DFT results

Sr2Ca3Ga5Si5 (space group P-6m2) by r²SCAN -> interband ε2 (0.5 eV) 35, interband ε2 (0.75 eV) 18, interband ε2 (1 eV) 10, interband ε2 (1.25 eV) 9.6, interband ε2 (1.5 eV) 7.0, interband ε2 (2 eV) 7.9
amorphous HfAlON (25.5 at.% Hf, 15 at.% Al, 31.5 at.% O and 28 at.% N) by r2SCAN with HSE06's shift (remark: a learned potential made the glass) -> calculated Tauc gap 3.571 eV, refractive index at 633 nm 2.271
Ca2IrO3 (space group Immm) by r²SCAN (remark: the magnetic order is undecided) -> magnetic moment 0.09 μB per atom
Hf2Pt2GaBi (space group I-42d) by r²SCAN -> electron effective mass 0.75 electron masses
EuHg7GaP15 (space group Cm) by r2SCAN+rVV10 (remark: the magnetic order is undecided) -> largest atomic moment 6.82 μB, magnetisation 0.16 T, size of the spin polarisation at Fermi level 32 %, lead of parallel spins over the best other order 1 meV per magnetic atom
C15H15N3O5S (space group P-1) by r2SCAN+rVV10 -> distance to the next valence band 0.21 eV
BaSi2P2 (space group P42mc) by r²SCAN -> electron density of states mass 1.5 m_e, effective density of conduction states at 300 K 4.6e+19 per cm³, distance to the next conduction band 0.17 eV, hole mass 0.35 m_e, hole density of states mass 0.33 m_e, effective density of valence states at 300 K 4.8e+18 per cm³
HfAgZn4 (space group P4/mmm) by r²SCAN -> bulk modulus 109 GPa
SrCaP2 (space group P-62m) by r2SCAN+rVV10 shifted to the HSE06 gap -> refractive index at long wavelengths 2.65, electronic permittivity 7.00, refractive index at 589 nm 3.14, birefringence at long wavelengths 0.492, birefringence at 589 nm 0.849, onset of direct absorption at 1 per μm 1.91 eV
RbNaSeO3 (space group P-3m1) by HSE06 -> calculated least direct gap 5.83 eV, calculated band gap with spin-orbit coupling 5.58 eV
CsTbMgTe3 (space group Cmcm) by HSE06 (remark: 4f levels left out) -> calculated band gap 2.34 eV
NiPd4Cu (space group P4/mmm) by r²SCAN -> magnetisation 0.26 T, spin polarisation at Fermi level -49 %
GaRe/Al2O3 gate stack by r²SCAN (remark: a learned potential made the glass; this method failed a lab check: effective work function on HfO₂) -> effective work function 4.068 eV
TlInB2O6 (space group R-3), -3% biaxial strain in the (11-20) plane, other dimensions held by LDA -> calculated band gap 2.07 eV
amorphous titanium niobium tantalum oxide (Nb/(Ti+Nb+Ta) = 0.3, Ta/(Ti+Nb+Ta) = 0.07) by r2SCAN+rVV10 (remark: a learned potential made the glass) -> harmonic heat capacity (100 K) 0.203 J/(g K), harmonic heat capacity (150 K) 0.323 J/(g K), harmonic heat capacity (200 K) 0.419 J/(g K), harmonic heat capacity (250 K) 0.492 J/(g K), harmonic heat capacity (300 K) 0.546 J/(g K), harmonic heat capacity (400 K) 0.616 J/(g K)
Y3SbO3 (space group C2/m) by HSE06+SOC -> undoped carriers of each sign (600 K) 3.3e+16 per cm³, undoped carriers of each sign (900 K) 1.1e+18 per cm³
Se2S (100) (space group C2), Se-terminated, with S beneath, from the bulk band edges by HSE06 -> surface ionization energy 5.57 eV
Ti2SnGeO8 (space group Cmmm) by GW (G0W0 from r2SCAN) -> calculated band gap 3.19 eV
Hf9C6Sb2 (space group C2/m) by r²SCAN -> bulk modulus 156 GPa
Pb2Mn3(HPO4)2(PO4)2 (space group P21/c) by HSE06 -> calculated least direct gap 4.78 eV, calculated band gap with spin-orbit coupling 4.18 eV
hexagonal gallium mononitride, lithium–cadmium complex (Li_Ga–Cd_Ga) by HSE06 -> transition level above valence band (-2/-3) 1.99 eV, transition level below conduction band (-2/-3) 1.20 eV
CuAu8Si2 (space group Immm) by r²SCAN -> interband ε2 (0.5 eV) 77, interband ε2 (0.75 eV) 49, interband ε2 (1 eV) 49, interband ε2 (1.25 eV) 36, interband ε2 (1.5 eV) 25, interband ε2 (2 eV) 19
Mn5Co6Si (space group Immm) by r²SCAN -> shear modulus 128 GPa, Young's modulus 321 GPa, Poisson ratio 0.25, density 8.06 g/cm³, hydrostatic bulk modulus 215 GPa, universal anisotropy index 0.49
C36H30As2N2O4Pd (space group P-1) by r2SCAN+rVV10 shifted to the HSE06 gap -> refractive index at long wavelengths 1.86, electronic permittivity 3.45, refractive index at 589 nm 1.92, birefringence at long wavelengths 0.130, birefringence at 589 nm 0.140, Abbe number 18